Computed values

compound; space group; theory; result
trigonal RbCoO6I; P312; r²SCAN; "unit-cell volume 138.0 Å³; number of formula units Z 1"
cubic Ca3SnTe4; Pm-3m; r²SCAN; unit-cell volume (8 atoms) 262.2 Å³
orthorhombic Rb2Pd3S4; Fmmm; GGA-PBE; unit-cell volume (36 atoms) 939.2 Å³
monoclinic Sb2Se3; P21/c; r²SCAN+D4; "unit-cell volume 583.8 Å³; number of formula units Z 4; volume per atom 29.19 Å³"